First-principles data

Within r2SCAN+rVV10, ordered Ge0.25Si0.75 (space group P-6m2, No. 187) is found to have a cell volume V of 164.5 Å³, a number of atoms in the cell of 8 and a volume per atom of 20.56 Å³.
Within PBEsol, Cr3Mo3W6C2N10 (space group Cm, No. 8) is found to have a cell volume V of 454.6 Å³ and a number of atoms in the cell of 48.
OsSrO2N (space group P2/m, No. 10) was studied in r²SCAN, where its cell volume V (Z = 4) equals 244.6 Å³.
CuAgZnBr4 (space group P1) was studied in PBEsol, where its cell volume V equals 188.1 Å³, its number of atoms in the cell equals 7 and its volume per atom equals 26.87 Å³.
Tl2AgCrS4 (space group C2/c) was studied in r2SCAN+rVV10, where its cell volume V equals 785.0 Å³ and its number of formula units Z equals 4.
Within HSE06, Sc2S3 (space group C2/c, No. 15) is found to have a cell volume V of 424.4 Å³ and a number of atoms in the cell of 20.
PbMnSr (space group P4/nmm, No. 129) was studied in PBEsol (remark: not the ground state), where its cell volume V equals 167.0 Å³ and its number of formula units Z equals 2.
Within LDA, ZrTe2 (space group P-3m1) is found to have a cell volume V of 82.94 Å³ and a number of atoms in the cell of 3.
Within Stillinger-Weber (force field), Zn2SeTe (space group P-4m2, No. 115) is found to have a cell volume V of 102.6 Å³ and a number of formula units Z of 1.
Nb2Rb4Si8O23 (space group P-1, No. 2) was studied in r²SCAN, where its cell volume V (Z = 1) equals 547.6 Å³.
Within SevenNet-0+D3(BJ) (machine-learned potential), cubic spinel In2CdO4 is found to have a cell volume V of 796.8 Å³ and a number of atoms in the cell of 56.
Within r²SCAN, cubic antiperovskite InMn3N is found to have a cell volume V (Z = 1) of 68.75 Å³.
Pt2IrSb6 (space group P-31m, No. 162) was studied in r²SCAN, where its cell volume V (Z = 1) equals 212.0 Å³ and its volume per atom equals 23.56 Å³.
SnSbAs2 (space group R-3m) was studied in r²SCAN, where its cell volume V (hexagonal axes, Z = 3) equals 290.0 Å³ and its volume per atom equals 24.17 Å³.
Within PBEsol, AgCu7 (space group Fm-3m) is found to have a cell volume V (32 atoms) of 387.0 Å³.
Within BLYP+D3(BJ)+SOC, zincblende CdSe (space group F-43m, No. 216) is found to have a cell volume V (Z = 4) of 228.5 Å³.